Computed values

BeTiF6 (Fm-3m), no spin; PBE0; mean atomic volume: 11.7 Å³ per atom
Al$_{4}$RhLa (Pmma, No. 51); r²SCAN; modulus of rigidity (G): 58.3 GPa; elastic modulus (E): 145 GPa; ν: 0.24; mass density: 5.06 g/cm³; bulk modulus: 93.4 GPa; elastic anisotropy (universal index): 0.32
Mg$_{3}$Fr$_{4}$H$_{10}$ (Cmce, No. 64); r²SCAN; E above hull: 0.0 meV atom⁻¹; mass density: 4.92 g/cm³; SOC-corrected formation energy: -0.307 eV per atom
Ti$_{2}$Mn$_{2}$O$_{5}$Br$_{2}$ (I4/mmm, No. 139); r2SCAN+U+rVV10; formation energy: -2.44 eV per atom
NdCrGe3 (P63/mmc); r²SCAN; single-axis rms displacement u$_{rms}$ (Nd, 0 K): 0.038 Å; single-axis rms displacement u$_{rms}$ (Cr, 0 K): 0.044 Å; single-axis rms displacement u$_{rms}$ (Ge, 0 K): 0.041 Å
CaCl$_{2}$·2H$_{2}$O (Pbcn, No. 60); r2SCAN + SOC; valence-band spin-splitting energy: 0.00 meV; linear-in-k valence-band spin-splitting parameter: 0.00 eV Å; conduction band spin-splitting energy: 0.00 meV; coefficient α of the linear-in-k spin splitting in the conduction band: 0.00 eV Å
Cu$_{2}$Au$_{7}$ (C2/m, No. 12); EAM (force field); B$_{0}$: 160 GPa
Cd2Zr3O8 (C2/m), -2.4% uniaxial strain along [001]; r²SCAN; mean atomic volume: 14.0 Å³ per atom
ScAsS3 (Pnma); HSE06 + SOC; intrinsic conductivity per unit relaxation time (σ/τ) at T = 900 K: 0.00098 ×10¹⁸ per Ω m s
Ta$_{2}$Ti$_{4}$C$_{3}$S$_{3}$ (C2/c, No. 15); r²SCAN; formation energy: -1.27 eV per atom
InBi$_{3}$Se$_{6}$ (R3m, No. 160); r2SCAN+rVV10; E above hull: 4 meV atom⁻¹; cohesive energy E$_{c}$: 3.14 eV per atom; mass density: 7.18 g/cm³; SOC-corrected formation energy: -0.415 eV per atom
SnNi$_{2}$Tb$_{2}$ (Immm, No. 71); r²SCAN; average Bader charge of Tb: 1.42 e; average Bader charge of Ni: -0.96 e; average Bader charge of Sn: -0.92 e
TiMnGa2 (P4/mmm); r²SCAN; Im ε$_{inter}$ at ħω = 0.5 eV: 24; Im ε$_{inter}$ at ħω = 0.75 eV: 38; Im ε$_{inter}$ at ħω = 1 eV: 28; Im ε$_{inter}$ at ħω = 1.25 eV: 21; Im ε$_{inter}$ at ħω = 1.5 eV: 18; Im ε$_{inter}$ at ħω = 2 eV: 17
Hf2MoAl (P4/mmm); r²SCAN; N(E$_{F}$) with SOC: 0.53 per eV per atom
MoHfO$_{4}$ (P4/mmm, No. 123); r2SCAN+U; mean atomic volume: 10.4 Å³ per atom
In$_{3}$LaS$_{6}$ (P2$_{1}$/m, No. 11); r²SCAN; mass density: 4.96 g/cm³; decomposition energy (negative if stable): 31 meV atom⁻¹; cohesive energy E$_{c}$: 4.07 eV per atom; vs experiment: In3LaS6 (orthorhombic, Pbam): density 4.1 g/cm³ (directly measured density)
InIrSr$_{4}$ (C2/c, No. 15); r²SCAN; formation energy: -0.32 eV per atom
Fm-3m LiF(100) on P21/c Ca3WO6(001); r2SCAN+rVV10; separation work: 0.771 J/m2; shortest distance across the interface: 1.96 Å; interfacial dipole energy: -0.445 eV
ordered Na$_{1.5}$Li$_{0.5}$BiO$_{3}$ (C2/m, No. 12); r²SCAN; electron band mass: 3.10 mₑ
Be$_{4}$TeO$_{7}$ (F$\bar{4}$3m, No. 216), electrons in the conduction band; HSE06 + SOC; 300 K Seebeck coefficient when doped to 1e+18 carriers per cubic centimeter: -353 μV/K; 300 K Seebeck coefficient when doped to 1e+19 carriers per cubic centimeter: -168 μV/K; 300 K Seebeck coefficient when doped to 1e+20 carriers per cubic centimeter: -48 μV/K
1L-WSSe (Se side down) contacted by AuIn$_{2}$(111); r2SCAN+rVV10; energy per unit area to separate the interface into unrelaxed slabs: 0.410 J/m2; height of the monolayer above the substrate surface: 2.968 Å; contact work function: 4.210 eV; vacuum level shift on adding the 2D layer: 0.644 eV
ordered InSi$_{0.5}$Ge$_{0.5}$O$_{3}$ (P31m, No. 157); r2SCAN+D3(BJ)-ATM; average ε$_{∞}$: 3.603; long-wavelength refractive index n$_{∞}$ averaged over polarisation directions: 1.898; n$_{e}$ − n$_{o}$: 0.041
PbSi6C (P-42m); MACE-MPA-0 (machine-learned potential) (remark: doubtful: it relaxed to a cell whose proportions differ from the given one's by over 8%; without LO-TO splitting); maximum zone-center phonon frequency (no LO-TO splitting): 501 cm⁻¹
rutile stannic oxide, diffusion of the Hf$_{Sn}$-V$_{Sn}$ complex, -4 charge state; r²SCAN (remark: r2SCAN's barrier changed by -0.36 eV from the smaller supercell to the larger, so it may not be converged in the cell's size; this method missed its lab check); migration barrier along [0 0 1]: 3.38 eV
Li4FeCr3O8 (C2/m); r2SCAN+U; formation energy: -2.29 eV per atom
AlGd$_{3}$O$_{6}$ (Cmc2$_{1}$, No. 36); r²SCAN (remark: without LO-TO splitting); maximum zone-center phonon frequency (no LO-TO splitting): 744 cm⁻¹
BiSn$_{2}$Rh$_{3}$ (P6/mmm, No. 191); r²SCAN; net magnetic moment μ: 0.00 μB per atom
C$_{16}$H$_{11}$NO$_{3}$ (P$\bar{1}$, No. 2); r2SCAN+rVV10 shifted to the HSE06 gap; index of refraction at 44° to the a-axis for a wavelength of 589 nm: 1.43; principal refractive index at 589 nm (axis inclined 45° to c): 1.97; 589 nm refractive index along an indicatrix axis inclined at 22° to b: 2.23
In$_{2}$Al$_{3}$As$_{3}$Bi$_{2}$ (Imm2, No. 44); PET-MAD-S 1.6 (machine-learned potential); formation energy: -0.28 eV per atom
CdAg$_{2}$Rb$_{3}$Cl$_{9}$ (P$\bar{3}$m1, No. 164); r2SCAN+rVV10; avg. Bader vol. (Rb): 28.5 Å3; avg. Bader vol. (Ag): 15.5 Å3; avg. Bader vol. (Cd): 14.9 Å3; avg. Bader vol. (Cl): 29.5 Å3
BaIrIn5 (P4/mmm); r²SCAN; real dielectric function ε$_{1}$(633 nm): -9.6; imaginary permittivity ε″ at 633 nm: 21
Pt$_{4}$NbHf (C2/m, No. 12); r²SCAN; hafnium 5d occupation number per atom: 2.9; occupied Hf 5d band center relative to the Fermi level: -3.09 eV; niobium 4d occupation number per atom: 4.0; occupied Nb 4d band center relative to the Fermi level: -3.20 eV; platinum 5d occupation number per atom: 8.9; occupied Pt 5d band center relative to the Fermi level: -3.31 eV